DFT results

Task: estimate the r2SCAN+rVV10 shifted to the HSE06 gap result for BaInSb in P3m1.
Answer: calculated onset above band gap 0.21 eV, onset of direct absorption at 10 per μm 0.88 eV, direct absorption at 589 nm 35 per μm and efficiency of an ideal solar cell 0.5 μm thick by direct absorption 17.1 %

Task: estimate the r2SCAN result for the Ta4FeP (110) surface in P4/mcc (half a layer of Ta termination above Ta, FeP, Ta, 2 Ta and Ta).
Answer: moment within spheres of topmost atoms (Fe) 0.44 μB

Q: What does r2SCAN give for the (001) surface of SrAu3Al2 in Pnma (ending in Au over Au and 2 Al)?
A: The tensile surface stress averaged over directions is 0.6 N/m.

Task: estimate the r2SCAN result for ZnIn2SnP4 in I-42m (remark: without LO-TO splitting).
Answer: top optical phonon 354 cm-1

Task: estimate the r2SCAN result for Sr2Cu4InGe3 in P-4m2.
Answer: electrons per atom (filled shells, Cu 3d) 9.7, band centre from the Fermi level (filled shells, Cu 3d) -3.20 eV, electrons per atom (filled shells, In 5s) 1.3, band centre from the Fermi level (filled shells, In 5s) -5.60 eV, electrons per atom (filled shells, In 5p) 2.4 and band centre from the Fermi level (filled shells, In 5p) -3.01 eV

Task: estimate the r2SCAN+rVV10 result for Rb2PdSe2 in Immm.
Answer: distance to the next valence band 0.24 eV

Q: What does r2SCAN give for Ba3SrCu2Se4 in P3?
A: The density is 5.18 g/cm³, the energy above competing phases is 63 meV/atom, the cohesive energy is 4.43 eV/atom and the states at Fermi level is 0.07 per eV per atom.

Task: estimate the HSE06 result for BaCaSi4 in P6/mmm (superlattice with a 1 + 1 repeat).
Answer: calculated band gap 0.00 eV

Q: What does r2SCAN give for W2Ni5Pt5 in C2/m?
A: The states at the Fermi level per eV per atom of its element (W 5d) is 0.87, the states at the Fermi level per eV per atom of its element (Ni 3d) is 0.84 and the states at the Fermi level per eV per atom of its element (Pt 5d) is 0.42.

Q: What does r2SCAN give for Rh2PdZn9 in P4/mmm?
A: The interband ε2 (3 eV) is 9.0 and the interband ε2 (5 eV) is 7.9.

Q: What does r2SCAN give for Ca8PtN4 in F-43m?
A: The shear modulus is 11.4 GPa, the Young's modulus is 31.9 GPa, the Poisson ratio is 0.40, the density is 3.24 g/cm³, the hydrostatic bulk modulus is 52.9 GPa and the universal anisotropy index is 1.4.

Task: estimate the r2SCAN result for K3Gd(PO4)2 in P2_1/m.
Answer: bulk modulus 60 GPa

Q: What does r2SCAN with spin–orbit coupling give for valence-band holes in Ba3YB9O18 in P6_3/m (remark: The holes are so heavy that they may hop rather than move in bands, which the calculation assumes)?
A: The Seebeck coefficient at 600 K (doping 1e+18 per cm³) is 759 μV/K, the Seebeck coefficient at 600 K (doping 1e+19 per cm³) is 560 μV/K, the Seebeck coefficient at 600 K (doping 1e+20 per cm³) is 362 μV/K and the Seebeck coefficient at 600 K (doping 1e+21 per cm³) is 160 μV/K.

Q: What does r2SCAN give for CaPd12B4 in Im-3?
A: The plasma frequency is 2.85 eV, the rms Fermi velocity is 3.79 ×10⁵ m/s and the resistivity times mean free path is 25.0 ×10⁻¹⁶ Ω m².

Q: What does r2SCAN with spin–orbit coupling give for mobile electrons in CsSn2Br5 in I4/mcm?
A: The Seebeck coefficient at 600 K (doping 1e+18 per cm³) is -552 μV/K, the Seebeck coefficient at 600 K (doping 1e+19 per cm³) is -354 μV/K, the Seebeck coefficient at 600 K (doping 1e+20 per cm³) is -162 μV/K and the Seebeck coefficient at 600 K (doping 1e+21 per cm³) is -80 μV/K.

Task: estimate the r2SCAN+rVV10 result for RaPb4Se5 in Immm.
Answer: hole mass (along b) 0.25 m_e, hole mass (along c) 0.37 m_e and hole mass (along a) 0.46 m_e